| Crystal | Space group | Method | Mean Bader charge (Ba) [e] | Mean Bader charge (Ag) [e] | Mean Bader charge (Zn) [e] |
|---|---|---|---|---|---|
| Zn3Ag2Ba | No. 12 | r²SCAN | 1.25 | -0.63 | 0.00 |